When AuBi [P6₃/mmc] is calculated with PBEsol (remark: doubtful), the average Fermi velocity is 9.772 10⁵ m/s. When La₂YCd [P4/mmm] is calculated with r2SCAN+SOC, the average Fermi velocity is 2.647 10⁵ m/s. We ran PBEsol on CsCl-type YSb (remark: doubtful) and found that its average Fermi velocity is 3.465 10⁵ m/s.